| crystal | symmetry | method | result |
|---|---|---|---|
| Mn3FeO8 | R-3m, #166 | r2SCAN+U+rVV10 | spontaneous magnetization 1.03 T |
| Rb2CrO3 | C2/c | r2SCAN with spin–orbit coupling | Cr orbital moment for magnetization along the b axis -0.030 μ_B |
| Ag3Ni2F7 | I4/mmm | r2SCAN+U | effective mass of conduction electrons within the a–b plane 0.48 m_e; electron m* (∥ c) 0.47 m_e |
| Mg2Ag7Al2 | Imm2, #44 | r²SCAN | unscreened plasma energy of the conduction electrons 5.75 eV; lowest principal unscreened plasma frequency 4.44 eV; negative of the ratio of the real to the imaginary part of the permittivity at 633 nm 0.60; total solar absorptance of an opaque surface 27 %; visible light transmission (VLT) through a 10 nm film 19 %; spectral width of the indefinite-permittivity range 0.00 eV |